HSEsol gives Y2AuCu (space group Pmc2_1, no. 26) (on the lattice of La2AuCu) a density of electronic states g(E) within roughly 0.2 eV on either side of the Fermi level of 0.645 states/eV per atom.
r2SCAN+rVV10 gives C4H4N4O2 (space group Pccn, no. 56) an avg. Bader vol. (C) of 8.0 Å³, an avg. Bader vol. (H) of 4.0 Å³, an avg. Bader vol. (O) of 14.4 Å³ and an avg. Bader vol. (N) of 14.5 Å³.
MGGAC predicts that Hf3Se4Te2 (space group C2/m, no. 12) has a calculated lowest direct bandgap of 0.790 eV.
r2SCAN meta-GGA predicts that Ba on Hf's site next to Ti on Hf's site in monoclinic HfO2 (space group P21/c) (remark: the host may rearrange around Ba_Hf–Ti_Hf(0); the host may rearrange around Ba_Hf(0)) has a complex binding energy ((Ba_Hf–Ti_Hf)⁰ from Ba_Hf⁰ + Ti_Hf⁰, positive = bound) of 1.00 eV.
HSE06+D3(BJ) gives Te6AsP7 (space group Pm, no. 6) (remark: doubtful: it includes the strain energy of another functional's geometry) an energy relative to the composition-weighted average of Te3As4 and Te3P4 in their R-3m forms of -12.51 meV/atom.
DFT (PBEsol) predicts that CoIn3 (space group P4_2/mnm, no. 136) (+1.5% uniaxial strain along [110]) has an elastic strain energy of 1.729 meV/atom and an axial stress under uniaxial loading (tensile positive) of 1.870 GPa.
r2SCAN+rVV10 predicts that P3_121 Te(10-10) on a R3m GeTe(11-20) substrate, lattice match 2 has a work of separation (WoS) of 0.313 J/m^2, a shortest interatomic distance across the interface of 3.10 Å and an interface dipole potential of -0.122 eV.
DSH gives Cs2SbOCl5 (space group I4mm) a calculated E_g of 5.10 eV.
r2SCAN meta-GGA predicts that ScNb2Ga4 (space group I4/mmm, no. 139) has a Ga 4p orbital occupancy per atom of 2.2 and a centre of gravity of the occupied Ga 4p states with respect to the Fermi energy of -3.12 eV.
HSE06 hybrid DFT predicts that CaGd2O4 (space group Fd-3m, no. 227) has a frequency of the highest optical mode at Γ calculated with the HSE06 hybrid functional, neglecting LO–TO splitting of 545 1/cm, an integrated molar absorption coefficient of the strongest IR line at the HSE06 level of 3150 km/mol per formula unit, a volume-normalised total infrared band strength at the HSE06 level of 45.63 km/mol per Å³, a HSE06 IR intensity ratio I_max/ΣI of 60 % and a frequency ω of the mode with the highest IR intensity at the HSE06 level of 249 1/cm.
HSE06 hybrid DFT gives C12H14CuF3O2 (space group P-1) a calculated E_g of 3.45 eV.
r2SCAN meta-GGA gives K6H4IBr (space group C2/m) a lowest optical-branch frequency at the BZ center (negative for an imaginary mode) of 44.35 1/cm, a mean high-frequency relative permittivity of 2.634 and a n_avg (long-wavelength limit, mean over directions) of 1.623.
r2SCAN+U gives Cs2AcCo2O6 (space group R-3m, no. 166) a magnetic moment per atom of 0.00 μB/atom.
mBEEF gives ordered Hf0.5Zr0.5AuAl (space group Amm2, no. 38) (remark: doubtful: the cells may differ in a second way, such as a distortion that only some of them made, so their differences needn't come from the stated change) a density of electronic states g(E) within roughly 0.4 eV on either side of the Fermi level of 0.311 states/eV per atom.
DD-r2SCANH with spin-orbit coupling predicts that Cs4Cu3AuTe14Se2 (space group P1) has a DD-r2SCANH minimum direct gap minus fundamental gap of 0.03 eV.
r2SCAN meta-GGA gives La3Rh4P4 (space group Immm, no. 71) a second-order elastic constant C11 of 203 GPa, a second-order elastic constant C12 of 91.9 GPa, a second-order elastic constant C13 of 93.6 GPa, a second-order elastic constant C22 of 222 GPa, a second-order elastic constant C23 of 107 GPa and a second-order elastic constant C33 of 226 GPa.
r2SCAN meta-GGA predicts that the (110) Ba2SrZn surface (space group P4mm, no. 99) (8.5 Å film) has a density of electronic states g(E) within roughly 0.2 eV on either side of the Fermi level of 1.255 states/eV per atom.
r2SCAN meta-GGA predicts that AgTiO2F (space group I4/mcm, no. 140) has an E_form of -2.38 eV atom⁻¹.
r2SCAN meta-GGA gives Zr3CoAl3Si2 (space group P-62m) an avg. Bader vol. (Zr) of 14.8 Å³, an avg. Bader vol. (Co) of 24.5 Å³, an avg. Bader vol. (Al) of 9.2 Å³ and an avg. Bader vol. (Si) of 25.7 Å³.
HSE06 on a learned potential's paths gives Te diffusion via vacancies in scandium sesquitelluride (space group Fddd, no. 70) (ion charge: -2, path: the easiest) a diffusion barrier of 1.62 eV.
HSE06 hybrid DFT predicts that Ca2(O2)Cl2 (space group C2/m, no. 12) has a calculated direct gap E_g^dir of 5.26 eV.
HSE06 + SOC gives electrons in the conduction band of Na2Sb2(C2O4)F6 (space group C2/c, no. 15) (remark: The electrons are so heavy that they may hop rather than move in bands, which the calculation assumes) a S (300 K, doping 1e+18 cm⁻³) of -716 uV/K, a S (300 K, doping 1e+19 cm⁻³) of -518 uV/K, a S (300 K, doping 1e+20 cm⁻³) of -320 uV/K and a S (300 K, doping 1e+21 cm⁻³) of -132 uV/K.
r2SCAN meta-GGA predicts that Y2PtAl6Si4 (space group R-3m, no. 166) has an Y 4d projected DOS at the Fermi level (states/eV per Y atom) of 0.42, a Pt 5d projected DOS at the Fermi level (states/eV per Pt atom) of 0.076, an Al 3p projected DOS at the Fermi level (states/eV per Al atom) of 0.13 and a Si 3p projected DOS at the Fermi level (states/eV per Si atom) of 0.12.
r2SCAN meta-GGA predicts that Li4Au2InSn (space group R3m, no. 160) has a ρ of 8.00 g/cc, an energy relative to the most stable decomposition products of -1 meV/atom, a cohesive energy E_c of 2.89 eV atom⁻¹ and a density of states at the Fermi level of 0.27 per eV per atom.